First-principles data

When AgCu<sub>2</sub>Ir (P2/m) is calculated with PET-OMat-S (machine-learned potential), the unit cell volume (4 atoms) is 56.36 Å³.

We ran DFT (r2SCAN) on Ca<sub>2</sub>Ga<sub>3</sub>Ru (P6<sub>3</sub>/mmc) and found that its unit cell volume is 229.8 Å³, its number of atoms in the cell is 12 and its volume per atom is 19.15 Å³.

When N<sub>3</sub>NiZr<sub>2</sub> (P2<sub>1</sub>/m) is calculated with DFT (r2SCAN), the unit cell volume is 156.5 Å³ and the number of formula units Z is 2.

We ran DFT (PBEsol) on AlV<sub>3</sub> (Cmcm) and found that its unit cell volume is 215.2 Å³, its number of atoms in the cell is 16 and its volume per atom is 13.45 Å³.

When Sc3CoAl3Ge2 (P-62m) is calculated with TM, the unit cell volume (Z = 1) is 148.7 Å³ and the volume per atom is 16.52 Å³.

When Zn2SnPbAs2Sb2 (C2) is calculated with DFT (r2SCAN), the unit cell volume is 464.9 Å³ and the number of atoms in the cell is 16.

We ran DFT (r2SCAN) on Y<sub>2</sub>O<sub>2</sub>S (yttrium oxysulfide) (P6<sub>3</sub>/mmc) and found that its unit cell volume (10 atoms) is 165.2 Å³ and its volume per atom is 16.52 Å³.

When Co<sub>5</sub>Cu<sub>2</sub>Ni (P4/mmm) is calculated with DFT (PBEsol), the unit cell volume (8 atoms) is 85.03 Å³ and the volume per atom is 10.63 Å³.

When vacancy-ordered double perovskite Cs2SnCl6 (Fm-3m) is calculated with r2SCAN+SOC, the unit cell volume is 1152 Å³, the number of atoms in the cell is 36 and the volume per atom is 31.99 Å³.

We ran DFT (r2SCAN) on KTaO3 (Pm-3m) and found that its unit cell volume (Z = 1) is 63.80 Å³.

We ran DFT (PBEsol) on NbSn (Cmcm) and found that its unit cell volume is 482.0 Å³ and its number of formula units Z is 12.

We ran SCAN on O<sub>4</sub>SiSn (Cmmm) and found that its unit cell volume is 118.0 Å³ and its number of formula units Z is 2.

When HgLiNaO<sub>2</sub> (P4/nmm) is calculated with DFT (r2SCAN), the unit cell volume (Z = 2) is 146.2 Å³.

We ran DFT (PBEsol) on GaInSb<sub>2</sub> (P3m1) and found that its unit cell volume is 253.0 Å³, its number of atoms in the cell is 8 and its volume per atom is 31.63 Å³.

We ran DFT (PBEsol) on CdHgSe<sub>2</sub> (R3m) and found that its unit cell volume (hexagonal axes) is 686.2 Å³ and its number of atoms in the cell is 24.

We ran vdW-DF-cx on AsCuLi<sub>2</sub> (Fm-3m) and found that its unit cell volume is 216.6 Å³ and its number of formula units Z is 4.

We ran r2SCAN-L on BrMgO<sub>6</sub>Tl (P312) and found that its unit cell volume (9 atoms) is 105.9 Å³.

We ran r2SCAN+rVV10 on NaCN (sodium cyanide) (Imm2) and found that its unit cell volume (6 atoms) is 93.00 Å³ and its volume per atom is 15.50 Å³.

We ran SevenNet-0 (machine-learned potential) on HfC (hafnium carbide) (I4/mmm) and found that its unit cell volume (4 atoms) is 50.28 Å³.

When BrCaO<sub>6</sub>Rh (P312) is calculated with SevenNet-0 (machine-learned potential), the unit cell volume is 119.3 Å³ and the number of formula units Z is 1.

When RaLaFe2O5 (Pbam) is calculated with DFT (r2SCAN), the unit cell volume is 501.1 Å³, the number of formula units Z is 4 and the volume per atom is 13.92 Å³.

When SeTe<sub>3</sub> (Pmmn) is calculated with r2SCAN+rVV10, the unit cell volume (24 atoms) is 728.6 Å³.

We ran GAM on zinc-blende beryllium sulfide (F-43m) and found that its unit cell volume (8 atoms) is 119.0 Å³.

We ran hybrid DFT (HSE06) on Co<sub>2</sub>LaO<sub>8</sub>PrSrTh (P4mm) and found that its unit cell volume is 197.8 Å³, its number of atoms in the cell is 14 and its volume per atom is 14.13 Å³.

When IrNb (Pmma) is calculated with DFT (PBEsol), the unit cell volume is 62.55 Å³, the number of atoms in the cell is 4 and the volume per atom is 15.64 Å³.

We ran PET-OMat-S+D3(BJ) (machine-learned potential) on Ag2KPTe4 (I-42m, #121) (remark: doubtful: it relaxed to a cell whose proportions differ from the given one's by over 8%) and found that its unit cell volume (16 atoms) is 486.7 Å³ and its volume per atom is 30.42 Å³.

When Au<sub>3</sub>BaO<sub>6</sub>Sr<sub>2</sub> (C2/m) is calculated with HSE03, the unit cell volume is 506.3 Å³ and the number of formula units Z is 2.

When GaIn (I-4m2) is calculated with PET-OMAD-S (machine-learned potential), the unit cell volume is 90.19 Å³ and the number of formula units Z is 2.

When GaIn<sub>3</sub>Te<sub>4</sub> (I422) is calculated with PET-OMAD-S (machine-learned potential), the unit cell volume is 470.8 Å³, the number of formula units Z is 2 and the volume per atom is 29.42 Å³.

We ran r2SCAN+U on Cr<sub>4</sub>NbNi<sub>3</sub>O<sub>12</sub> (P1) and found that its unit cell volume (20 atoms) is 200.2 Å³.

We ran AM05 on Ba2N (R-3m) and found that its unit cell volume (hexagonal axes, Z = 3) is 293.6 Å³.

When GePt<sub>2</sub>Si (P2<sub>1</sub>/m) is calculated with DFT (PBEsol), the unit cell volume is 124.0 Å³, the number of formula units Z is 2 and the volume per atom is 15.50 Å³.